| formula | functional | remark | result |
|---|---|---|---|
| amorphous As29Ge27Te44 | r²SCAN with HSE06's shift | a learned potential made the glass; this method failed a lab check: Tauc gap, between like materials | calculated Tauc band gap 0.602 eV |
| a-Ge₀.₄₈Te₀.₃₇S₀.₁₅ | r²SCAN with HSE06's shift | a learned potential made the glass; this method failed a lab check: Tauc gap, between like materials | calculated Tauc band gap 0.466 eV |
| a-Ge₀.₁₆Sb₀.₂₄Se₀.₆ | r²SCAN with HSE06's shift | a learned potential made the glass; this method failed a lab check: Tauc gap, between like materials | calculated Tauc band gap 1.389 eV |
| amorphous Al64Ti20Si16 oxide | r²SCAN with HSE06's shift | a learned potential made the glass | calculated Tauc band gap 4.398 eV; n at 633 nm 1.801 |
| amorphous Al56Si44 oxide | r²SCAN with HSE06's shift | a learned potential made the glass | calculated Tauc band gap 6.213 eV; n at 633 nm 1.596 |
| a-Hf₀.₅₈Si₀.₂₉Ti₀.₁₃O₂ | r²SCAN with HSE06's shift | a learned potential made the glass | calculated Tauc band gap 4.39 eV; n at 633 nm 1.933 |